When rhombohedral Ba₂ZnMoO₆ [R3̄m] is calculated with r²SCAN+U, the unit cell volume (hexagonal axes, 60 atoms) is 830.4 Å³ and the volume per atom is 13.84 Å³.